DFT results

Q: What does HSE06 hybrid DFT give for Ba3Fe2ScO9 in P-3m1?
A: The calculated bandgap E_g for a single spin orientation is 2.50 eV.

Task: estimate the HSE06 hybrid DFT result for cubic DyCu₆O₈Cl in Fm3̄m (remark: 4f levels left out).
Answer: calculated bandgap E_g for a single spin orientation 2.47 eV

Task: estimate the HSE06 hybrid DFT result for monoclinic Rb(O₂)₄ in C2/m.
Answer: calculated bandgap E_g for a single spin orientation 3.34 eV

Q: What does HSE06 hybrid DFT give for Rb4Pa3NpS12 in Im-3m (remark: HSE06's gap comes out well under the semilocal one, so its electrons may have settled in another state)?
A: The calculated bandgap E_g for a single spin orientation is 2.01 eV.

Q: What does HSE06 hybrid DFT give for BaCuPu2N4 in Cmcm?
A: The calculated bandgap E_g for a single spin orientation is 2.39 eV.

Task: estimate the HSE06 hybrid DFT result for orthorhombic Sr₃LaMn₂O₈ in Amm2.
Answer: calculated bandgap E_g for a single spin orientation 4.30 eV

Task: estimate the HSE06 hybrid DFT result for trigonal SrBiOsO₆ in P3̄1c.
Answer: calculated bandgap E_g for a single spin orientation 2.00 eV

Q: What does HSE06 hybrid DFT give for K2PdPuO6 in I4/mmm?
A: The calculated bandgap E_g for a single spin orientation is 2.22 eV.

Q: What does HSE06 hybrid DFT give for triclinic Na₂AgMnCl₆ in P1?
A: The calculated bandgap E_g for a single spin orientation is 5.05 eV.

Task: estimate the HSE06 hybrid DFT result for hexagonal Sr₃MnN₃ in P6₃/m.
Answer: calculated bandgap E_g for a single spin orientation 1.31 eV

Q: What does HSE06 hybrid DFT give for tetragonal TlBa₂CuO₅ in P4/mmm?
A: The calculated bandgap E_g for a single spin orientation is 0.72 eV.

Task: estimate the HSE06 hybrid DFT result for Ba4CrNb3O12 in Im-3m.
Answer: calculated bandgap E_g for a single spin orientation 4.03 eV

Task: estimate the HSE06 hybrid DFT result for tetragonal half-doped lanthanum strontium manganite (SrLaMn₂O₆) in I4̄2m.
Answer: calculated bandgap E_g for a single spin orientation 4.16 eV

Q: What does HSE06 hybrid DFT give for cubic AgCo₅S₈ in F4̄3m?
A: The calculated bandgap E_g for a single spin orientation is 1.86 eV.

Q: What does HSE06 hybrid DFT give for rhombohedral HgMnSe₂ in R3̄m?
A: The calculated bandgap E_g for a single spin orientation is 1.65 eV.

Q: What does HSE06 hybrid DFT give for CsNi2F6 in Fd-3m?
A: The calculated bandgap E_g for a single spin orientation is 5.50 eV.